Simulation summary

Crystal, Symmetry, Case, Method, Remark, Result
Fe2SbBr8, C2/m, -, r²SCAN+U+rVV10, -, net magnetic moment μ 0.00 μ_B/atom
gallium aluminum nitride (GaAl7N8), Cm, -, r2SCAN, without LO-TO splitting, highest Γ-point phonon frequency 755 cm⁻¹
"Si–C–H glass (39 at.% Si, 40 at.% C and 21 at.% H, mass density 2.550 g cm⁻³)", -, -, r²SCAN+rVV10, a learned potential made the glass, E 234 GPa; mean bond length 1.904 angstrom; energy of formation 0.0535 eV per atom; scalar pressure -3.1 GPa
MgZr6Bi, Amm2, -, r2SCAN, -, calculated density 7.01 g/cm^3
LaPdSb, F-43m, -, r2SCAN, -, elastic modulus C44 28.71 GPa; Poisson's ratio (Hill) 0.315; aggregate compressional wave velocity VP 4.106 km s⁻¹; polycrystalline transverse sound velocity 2.133 km s⁻¹; Debye temperature from elastic constants 238.3 K
hafnium nickel boride (Hf2NiB2), Cmmm, -, r2SCAN, -, E_form -0.75 eV per atom
K4GaI5, I4, on the lattice of Rb4GaI5, HSE06, -, calculated lowest direct band-gap energy E_dir 4.184 eV
Ag2GaBSe4, I-4, "(102) surface, ending in 2 Se over Ag2GaBSe, from the bulk band edges", HSE06, -, E_vac − E_CBM 4.08 eV
CsHgNO3Cl2, P63/mmc, -, r2SCAN, -, cesium 5p occupation number per atom 6.0; barycentre of the filled part of the Cs 5p band referenced to the valence band edge Ev -6.24 eV; mercury 5d occupation number per atom 9.9; barycentre of the filled part of the Hg 5d band referenced to the valence band edge Ev -5.50 eV; nitrogen 2p occupation number per atom 1.8; barycentre of the filled part of the N 2p band referenced to the valence band edge Ev -7.55 eV
Ta-Pt compound Ta3Pt5, P4/mmm, -, r2SCAN, -, CIELAB lightness L* 74; a* coordinate in CIELAB color space -1; CIELAB b* -3; C*ab 3
K5AmTaP4, Cc, -, r²SCAN+rVV10, -, phosphorus 3p occupation number per atom 4.3; barycentre of the filled part of the P 3p band referenced to the valence band edge Ev -2.26 eV
C11b molybdenum digermanide, -, sheared by +1.5% between the [001] and [100] axes, HSE12, -, min. optical phonon freq. at Γ (imag. as negative) 189.2 cm⁻¹